Calculated properties

HSE06 run on TiCa₄N₄ in P1̄, [001] axis strained uniaxially by -2% finished: calculated smallest direct gap = 2.655 eV
DD-RSH-CAM run on MgCaSe₂ in Cmcm finished: calculated smallest direct gap = 3.523 eV
HSE06 run on Mg₂Pb₃GeSn₂S₈ in C2/m finished: calculated smallest direct gap = 0.387 eV
r2SCAN0 run on Ge₂STe in R3m, external pressure of 6 GPa finished: calculated smallest direct gap = 0.797 eV
B3PW91 run on GaPOS₃ in P1 finished: calculated smallest direct gap = 4.591 eV
PBEsol run on SiGe in Pmma, +1.5% (010) biaxial strain (remark: doubtful: the gap is so narrow that the bands may be crossed or inverted) finished: calculated smallest direct gap = 0.368 eV
mBEEF run on InYSe₃ in P3m1 finished: calculated smallest direct gap = 1.162 eV
evGW0@r2SCAN run on SbNi₂GaO₆ in R3 finished: calculated smallest direct gap = 3.063 eV